Calculated properties

Q: What does r2SCAN give for Hf₄PtSi₅ (P-1)?
A: The volume of the conventional unit cell is 327.8 Å³, the number of atoms in the cell is 20 and the volume per atom is 16.39 Å³.

Task: estimate the r2SCAN result for TiPd₃ (I4/mmm).
Answer: volume of the conventional unit cell 118.7 Å³ and number of atoms in the cell 8